Simulation summary

Compound	Space group	Method	Remark	Result
alpha-PbO2-type H2Mg	-	PET-OMat-S (machine-learned potential)	-	volume of the conventional unit cell (12 atoms) 120.4 Å³; volume per atom 10.03 Å³
NaCl-type CdTe	-	DFT (PBEsol)	-	volume of the conventional unit cell 214.2 Å³; number of formula units Z 4
CaHSbZn	P3m1	DFT (r2SCAN)	-	volume of the conventional unit cell 78.51 Å³; number of formula units Z 1; volume per atom 19.63 Å³
CoAuCu4	Pmmm	PET-OMat-S (machine-learned potential)	-	volume of the conventional unit cell 76.71 Å³; number of formula units Z 1
HfO6Sr2Ta	I4/m	DFT (r2SCAN)	-	volume of the conventional unit cell 267.3 Å³; number of atoms in the cell 20
CMgN2	R-3m	DFT-LDA	-	volume of the conventional unit cell (hexagonal axes, Z = 3) 127.2 Å³
NiO4Pd3	Pmna	r2SCAN+U	-	volume of the conventional unit cell (16 atoms) 193.4 Å³
SnTa	P213	DFT (PBEsol)	-	volume of the conventional unit cell 156.4 Å³; number of atoms in the cell 8
LaBiInS4Cl	Cm	DFT (r2SCAN)	-	volume of the conventional unit cell 385.6 Å³; number of atoms in the cell 16; volume per atom 24.10 Å³
GdGaO3	C2/m	DFT (PBEsol)	-	volume of the conventional unit cell 271.2 Å³; number of atoms in the cell 20
CTe2	Cmce	rev-vdW-DF2	doubtful: two programs disagree under rev-vdW-DF2	volume of the conventional unit cell 387.1 Å³; number of formula units Z 4; volume per atom 32.26 Å³
F4O2Rb2Te	I4/m	SevenNet-l3i5 (machine-learned potential)	-	volume of the conventional unit cell 374.3 Å³; number of atoms in the cell 18; volume per atom 20.79 Å³
AgCa3Sn	Cmcm	DFT (r2SCAN)	-	volume of the conventional unit cell 599.2 Å³; number of atoms in the cell 20; volume per atom 29.96 Å³
aragonite-type CO3Pb	-	PET-OMat-S (machine-learned potential)	-	volume of the conventional unit cell (20 atoms) 280.9 Å³; volume per atom 14.05 Å³
MoPdSe4	P2/m	rev-vdW-DF2	-	volume of the conventional unit cell 125.2 Å³; number of atoms in the cell 6
TiZr4	R-3m	r2SCAN+SOC	-	volume of the conventional unit cell (hexagonal axes) 326.9 Å³; number of formula units Z 3; volume per atom 21.79 Å³
CsRb2	P63/mmc	DFT (r2SCAN)	-	volume of the conventional unit cell 625.2 Å³; number of formula units Z 2
Br2ILa	P21/m	r2SCAN+rVV10	-	volume of the conventional unit cell 266.2 Å³; number of atoms in the cell 8; volume per atom 33.27 Å³
AlAsGaIn2P3	Cm	PBE0	-	volume of the conventional unit cell 370.8 Å³; number of formula units Z 2; volume per atom 23.18 Å³
Fe3O6Te	R3	DFT (PBEsol)	-	volume of the conventional unit cell (hexagonal axes) 329.6 Å³; number of atoms in the cell 30; volume per atom 10.99 Å³
Y2Ru	P-62m	DFT (r2SCAN)	-	volume of the conventional unit cell (9 atoms) 214.7 Å³; volume per atom 23.85 Å³
LuS	P63/mmc	DFT (PBEsol)	-	volume of the conventional unit cell (4 atoms) 76.66 Å³; volume per atom 19.16 Å³
Ge2O6Ti	C222	DFT-LDA	-	volume of the conventional unit cell 305.1 Å³; number of atoms in the cell 18
O9PbSn2Sr3	P-3m1	MACE-MPA-0 (machine-learned potential)	-	volume of the conventional unit cell 217.9 Å³; number of formula units Z 1